Computed values

AlCsF6Sn (No. 1) by r²SCAN (remark: doubtful) -> cell volume V (9 atoms) 158.5 Å³